Computed values

crystal; symmetry; method; calculated band gap [eV]
monoclinic Sc₄N₂O₃; C2/m; HSE06; 3.1
tetragonal ScNiIrSi₂; I4̄m2; r2SCAN; 0.0